Calculated properties

crystal & space group & method & spin part of the magnetisation [T] \\
\hline
orthorhombic RuCoP & Pnma, orthorhombic & r2SCAN + spin-orbit coupling & 0.56 \\